AgBSiO4 (I-4) / r²SCAN / unit cell volume 156.9 Å³ / number of formula units Z 2
Ga2ZnMgBa (No. 22) / r²SCAN / cell volume 1419 Å³ / number of formula units Z 12
Ca4Al3CrSiBO14 (P1) / r2SCAN+U / cell volume (24 atoms) 289.7 Å³
Co6Fe5Mn (No. 71) / r²SCAN / conventional cell volume (24 atoms) 276.0 Å³
La2Ca3 (No. 166) / PBEsol / unit cell volume (hexagonal axes, Z = 3) 568.9 Å³ / volume per atom 37.93 Å³
BeMgGe2Sb4 (No. 82) / r²SCAN / conventional cell volume 453.7 Å³ / number of atoms in the cell 16 / volume per atom 28.36 Å³
CuYBaTe3 (No. 63) / r2SCAN+rVV10 / unit cell volume 740.6 Å³ / number of formula units Z 4 / volume per atom 30.86 Å³
GaSnTe2 (P4/mmm) / LAK / cell volume (4 atoms) 126.0 Å³
Mg7Si3O13 (No. 218) / r2SCAN+rVV10 / unit cell volume 574.1 Å³ / number of formula units Z 2 / volume per atom 12.48 Å³
Fe2ZnSe4 (No. 12) / PBEsol / volume of the conventional unit cell 239.5 Å³ / number of formula units Z 2
L12 TiZn3 (Pm-3m) / PBEsol / volume of the conventional unit cell (4 atoms) 57.29 Å³ / volume per atom 14.32 Å³
ReMo2 (No. 69) / PET-OMat-S (machine-learned potential) / cell volume V (Z = 4) 186.5 Å³